Calculated properties

We ran r²SCAN+rVV10 on Zn4InP5 (Pca2_1) and found that its unit cell volume is 1455 Å³ and its number of atoms in the cell is 80.
We ran r²SCAN on Sc2Zr2N3 (C2/m) and found that its unit-cell volume is 189.5 Å³ and its number of atoms in the cell is 14.
We ran r²SCAN+rVV10 on LaAsS (P21/m) and found that its unit cell volume is 287.3 Å³, its number of atoms in the cell is 12 and its volume per atom is 23.94 Å³.
When SrCuAsF7 (P2_1/c) is calculated with r²SCAN+rVV10, the unit cell volume (80 atoms) is 1186 Å³.
We ran PET-OMAD-S (machine-learned potential) on MgAg2TeSe4 (Cmmm) and found that its conventional cell volume (Z = 2) is 345.8 Å³.
When KNa2LiH4 (Cmcm) is calculated with r²SCAN, the unit-cell volume is 471.0 Å³, the number of atoms in the cell is 32 and the volume per atom is 14.72 Å³.
When caesium aluminate (Fd-3m) is calculated with HSE06+D3, the unit cell volume is 523.2 Å³ and the number of atoms in the cell is 32.
When KLi2BN2 (I4/mmm) is calculated with r²SCAN, the cell volume V (Z = 2) is 139.6 Å³.
When coldwellite (Pd3Ag2S) is calculated with PET-OMAD-S (machine-learned potential), the unit cell volume (24 atoms) is 372.2 Å³.
When tetragonal hafnium(IV) oxide is calculated with GGA-PBE, the conventional cell volume (Z = 2) is 67.35 Å³ and the volume per atom is 11.22 Å³.
We ran GGA-PBEsol on K3IO (Pm-3m) and found that its conventional cell volume (Z = 1) is 146.2 Å³.
We ran HSE06 on BaSiH3 (C2/m) and found that its conventional cell volume is 341.4 Å³ and its number of formula units Z is 4.
When CaHfSiGeO7 (P1) is calculated with r²SCAN, the unit cell volume (Z = 1) is 140.9 Å³.
When MoN (Pm-3m) is calculated with LDA, the conventional cell volume is 66.47 Å³ and the number of formula units Z is 3.
We ran GGA-PBEsol on MgCd4Hg3Se8 (P3m1) and found that its unit cell volume is 450.7 Å³ and its number of atoms in the cell is 16.
We ran r²SCAN on HfNbIr4B4 (P1) and found that its unit cell volume (Z = 1) is 117.7 Å³.
We ran GGA-PBEsol on CaSn (Cmcm) and found that its unit cell volume is 234.6 Å³ and its number of atoms in the cell is 8.
When Ti5CuGa3 (P6_3/mcm) is calculated with GGA-PBEsol, the cell volume is 273.1 Å³, the number of atoms in the cell is 18 and the volume per atom is 15.17 Å³.
When Nb4B2SnSb (P-6m2) is calculated with SevenNet-l3i5 (machine-learned potential), the cell volume V is 133.8 Å³, the number of formula units Z is 1 and the volume per atom is 16.72 Å³.
When Sc2Ni3Ge2 (Cm) is calculated with r²SCAN, the unit-cell volume (Z = 2) is 206.7 Å³.
When tungsten hemicarbide (I4/mcm) is calculated with TM, the cell volume V (12 atoms) is 142.6 Å³.
When Li2PaRuO6 (R-3) is calculated with r²SCAN, the unit cell volume (hexagonal axes, 30 atoms) is 342.9 Å³ and the volume per atom is 11.43 Å³.
When chalcopyrite cadmium germanium diarsenide is calculated with PBEsol, at 300 K with vibrations, on the crystal relaxed again in that, the volume of the unit cell is 402.2 Å³ and the number of formula units Z is 4.
We ran GGA-PBEsol on ZrCoNiSi2 (I-4m2) and found that its volume of the unit cell is 133.0 Å³, its number of formula units Z is 2 and its volume per atom is 13.30 Å³.
We ran GGA-PBEsol on VGeH (P-6m2) and found that its cell volume (3 atoms) is 30.75 Å³.
We ran HSE12s on Ge2Sn (I-4m2) and found that its unit cell volume is 320.6 Å³ and its number of atoms in the cell is 12.
We ran PET-OMat-S (machine-learned potential) on Li9Mg2CoO3 (P-3m1) and found that its unit cell volume is 199.1 Å³, its number of atoms in the cell is 15 and its volume per atom is 13.28 Å³.
We ran PET-OMAD-S (machine-learned potential) on TiVW2N2 (Imm2) and found that its unit-cell volume (12 atoms) is 137.0 Å³.
When Ni6InSb (P-6m2) is calculated with r²SCAN, the conventional cell volume (Z = 1) is 100.2 Å³ and the volume per atom is 12.53 Å³.
When Pb5SSe4 (Immm) is calculated with GGA-PBE, the unit cell volume is 586.3 Å³ and the number of formula units Z is 2.
We ran SevenNet-0 (machine-learned potential) on KLaTi2O6 (Amm2) and found that its conventional cell volume is 246.7 Å³, its number of atoms in the cell is 20 and its volume per atom is 12.34 Å³.
When HfMoN2 (P-6m2) is calculated with GGA-PBEsol, the volume of the conventional unit cell (Z = 1) is 42.91 Å³ and the volume per atom is 10.73 Å³.